Compound	Symmetry	Functional	Result
Ca1 Cr4 O16 P4	P1	DFT-HSE06	largest unsigned sphere-projected magnetic moment among chromium sites 3.08 μ_B
Ti2W5Fe6	R-3m	DFT (LDA)	incompressibility 294 GPa
Ca1 Hf3 Na2 O8	R3m	DFT-r2SCAN	E_form -3.25 eV/atom
Co1 Cu1 Ge2 Y1	I4̄m2	DFT-r2SCAN	stiffness matrix element C11 193 GPa; stiffness matrix element C12 56.0 GPa; stiffness matrix element C13 82.5 GPa; stiffness matrix element C33 203 GPa; stiffness matrix element C44 78.1 GPa; stiffness matrix element C66 67.1 GPa
B2 Nb1 Ni2	Cmc2₁	DFT-r2SCAN	ħω_p 3.27 eV; √⟨v_F²⟩ 2.82 ×10⁵ m/s; bulk resistivity × electron mean free path 13.8 ×10⁻¹⁶ Ω m²; smallest intraband plasma frequency 2.48 eV; maximum plasma energy ħω_p 4.20 eV; resistivity scaling figure of merit ρλ for the best axis 8.74 ×10⁻¹⁶ Ω m²
Ba₅CmO₆	C2/m	DFT-r2SCAN	(ρλ)_max (worst transport axis) 54.6 ×10⁻¹⁶ Ω m²
Ag2CrS2F	P-3m1	DFT-r2SCAN	ab-plane hole mass 2.7 mₑ; m*_h,∥c 32 mₑ
Amm2 BaTiO3(010) on F-43m GaP(110)	-	r²SCAN+rVV10 with HSE06 band edges	valence band offset E_v(BaTiO₃) − E_v(GaP) -3.19 eV; conduction band offset E_c(BaTiO₃) − E_c(GaP) -1.89 eV